First-principles data

ZrGeO₄ in I4₁/a, No. 88 by r²SCAN shifted to the HSE06 gap => long-wavelength index of refraction 2.03, electronic dielectric constant 4.12, index of refraction n for 589 nm light 2.06, Δn(λ → ∞) 0.047, refractive-index anisotropy at 589 nm 0.051, Vd 46
Ba3ZnSb2O9 in P63/mmc by r²SCAN shifted to the HSE06 gap => long-wavelength index of refraction 1.94, electronic dielectric constant 3.76, index of refraction n for 589 nm light 1.97, Δn(λ → ∞) 0.009, refractive-index anisotropy at 589 nm 0.010, Vd 39
C₁₀H₁₈BF₃NO₃PS in P-1, No. 2 by r²SCAN+rVV10 shifted to the HSE06 gap => long-wavelength index of refraction 1.65, electronic dielectric constant 2.71, index of refraction n for 589 nm light 1.68, Δn(λ → ∞) 0.170, refractive-index anisotropy at 589 nm 0.196, Vd 29
RbMn(CN)₃ in P2₁/c, No. 14 by r²SCAN shifted to the HSE06 gap => long-wavelength index of refraction 1.89, electronic dielectric constant 3.56, index of refraction n for 589 nm light 2.18, Δn(λ → ∞) 0.057, refractive-index anisotropy at 589 nm 0.185, direct absorption edge (α = 1 μm⁻¹) 2.24 eV
CsPbDyI₆ in P312, No. 149 by r²SCAN+rVV10 shifted to the HSE06 gap => long-wavelength index of refraction 2.01, electronic dielectric constant 4.05, index of refraction n for 589 nm light 2.11, Δn(λ → ∞) 0.041, refractive-index anisotropy at 589 nm 0.059, Vd 14
Sr₃CoTa₂O₉ in P-3m1, No. 164 by r²SCAN+U shifted to the HSE06 gap => long-wavelength index of refraction 2.04, electronic dielectric constant 4.17, index of refraction n for 589 nm light 2.09, Δn(λ → ∞) 0.013, refractive-index anisotropy at 589 nm 0.014, Vd 30
TaON in C2/m by r²SCAN shifted to the HSE06 gap => long-wavelength index of refraction 2.48, electronic dielectric constant 6.13, index of refraction n for 589 nm light 2.61, Δn(λ → ∞) 0.201, refractive-index anisotropy at 589 nm 0.262, Vd 15
K₂PbNiO₄ in C2, No. 5 by r²SCAN+U shifted to the HSE06 gap => long-wavelength index of refraction 2.05, electronic dielectric constant 4.20, index of refraction n for 589 nm light 2.30, Δn(λ → ∞) 0.201, refractive-index anisotropy at 589 nm 0.373, direct absorption edge (α = 1 μm⁻¹) 1.92 eV
CoPa₂SnO₈ in Cmmm, No. 65 by r²SCAN+U shifted to the HSE06 gap => long-wavelength index of refraction 2.06, electronic dielectric constant 4.25, index of refraction n for 589 nm light 2.11, Δn(λ → ∞) 0.139, refractive-index anisotropy at 589 nm 0.146, Vd 31
Ca₂ZnBiAs in P2₁/m, No. 11 by r²SCAN+rVV10 shifted to the HSE06 gap => long-wavelength index of refraction 3.41, electronic dielectric constant 11.6, index of refraction n for 589 nm light 4.43, Δn(λ → ∞) 0.699, refractive-index anisotropy at 589 nm 0.493, direct absorption edge (α = 1 μm⁻¹) 0.91 eV
Rb₂KMnH₆ in Fm-3m, No. 225 by r²SCAN shifted to the HSE06 gap => long-wavelength index of refraction 1.71, electronic dielectric constant 2.91, index of refraction n for 589 nm light 1.74, direct absorption edge (α = 1 μm⁻¹) 2.80 eV, calculated offset of the absorption onset above the band gap 0.55 eV, direct absorption edge (α = 10 μm⁻¹) 5.81 eV
orthorhombic GdMn₂O₅ by r²SCAN+U shifted to the HSE06 gap => long-wavelength index of refraction 2.28, electronic dielectric constant 5.18, index of refraction n for 589 nm light 2.38, Δn(λ → ∞) 0.165, refractive-index anisotropy at 589 nm 0.180, Vd 17
Ba₂CoO₄ in P2₁/c, No. 14 by r²SCAN+U shifted to the HSE06 gap => long-wavelength index of refraction 2.03, electronic dielectric constant 4.13, index of refraction n for 589 nm light 2.13, Δn(λ → ∞) 0.066, refractive-index anisotropy at 589 nm 0.075, Vd 12
C₁₆H₆F₁₀N₂ in P-1, No. 2 by r²SCAN+rVV10 shifted to the HSE06 gap => long-wavelength index of refraction 1.74, electronic dielectric constant 3.03, index of refraction n for 589 nm light 1.80, Δn(λ → ∞) 0.483, refractive-index anisotropy at 589 nm 0.581, Vd 15
MgAsS₂Br in C2/m, No. 12 by r²SCAN+rVV10 shifted to the HSE06 gap => long-wavelength index of refraction 2.62, electronic dielectric constant 6.89, index of refraction n for 589 nm light 2.95, Δn(λ → ∞) 0.467, refractive-index anisotropy at 589 nm 0.729, direct absorption edge (α = 1 μm⁻¹) 2.18 eV
RbMnI3 in P-1 by r²SCAN+U+rVV10 shifted to the HSE06 gap => long-wavelength index of refraction 1.86, electronic dielectric constant 3.45, index of refraction n for 589 nm light 1.91, Δn(λ → ∞) 0.035, refractive-index anisotropy at 589 nm 0.042, Vd 22
C₃H₅LiO₄ in P2₁/c, No. 14 by r²SCAN+rVV10 shifted to the HSE06 gap => long-wavelength index of refraction 1.52, electronic dielectric constant 2.32, index of refraction n for 589 nm light 1.54, Δn(λ → ∞) 0.073, refractive-index anisotropy at 589 nm 0.075, Vd 67
K₂PdBr₄F₂ in C2/m, No. 12 by r²SCAN+rVV10 shifted to the HSE06 gap => long-wavelength index of refraction 2.13, electronic dielectric constant 4.52, index of refraction n for 589 nm light 2.47, Δn(λ → ∞) 0.520, refractive-index anisotropy at 589 nm 0.939, direct absorption edge (α = 1 μm⁻¹) 2.36 eV
NaHg₂O₂I in P6₂22, No. 180 by r²SCAN shifted to the HSE06 gap => long-wavelength index of refraction 2.20, electronic dielectric constant 4.82, index of refraction n for 589 nm light 2.31, Δn(λ → ∞) 0.205, refractive-index anisotropy at 589 nm 0.246, direct absorption edge (α = 1 μm⁻¹) 3.41 eV
CuInHfTe₃ in P2₁/m, No. 11 by r²SCAN+rVV10 shifted to the HSE06 gap => long-wavelength index of refraction 3.91, electronic dielectric constant 15.3, index of refraction n for 589 nm light 4.70, Δn(λ → ∞) 0.458, refractive-index anisotropy at 589 nm 0.594, direct absorption edge (α = 1 μm⁻¹) 0.68 eV
Li2HfTiRh2Sn2 in P-4m2 by r²SCAN shifted to the HSE06 gap => long-wavelength index of refraction 4.07, electronic dielectric constant 16.6, index of refraction n for 589 nm light 6.17, Δn(λ → ∞) 0.021, refractive-index anisotropy at 589 nm 0.156, direct absorption edge (α = 1 μm⁻¹) 1.93 eV
FeAmTeO₆ in P-31c, No. 163 by r²SCAN+U shifted to the HSE06 gap => long-wavelength index of refraction 2.00, electronic dielectric constant 3.98, index of refraction n for 589 nm light 2.07, Δn(λ → ∞) 0.024, refractive-index anisotropy at 589 nm 0.022, Vd 13
GdBrCl₂ in C2/m, No. 12 by r²SCAN+rVV10 shifted to the HSE06 gap => long-wavelength index of refraction 1.74, electronic dielectric constant 3.03, index of refraction n for 589 nm light 1.77, Δn(λ → ∞) 0.046, refractive-index anisotropy at 589 nm 0.051, Vd 41
Ag₂HgGeSe₂S₂ in C2, No. 5 by r²SCAN+rVV10 shifted to the HSE06 gap => long-wavelength index of refraction 2.85, electronic dielectric constant 8.11, index of refraction n for 589 nm light 3.11, Δn(λ → ∞) 0.051, refractive-index anisotropy at 589 nm 0.158, direct absorption edge (α = 1 μm⁻¹) 1.14 eV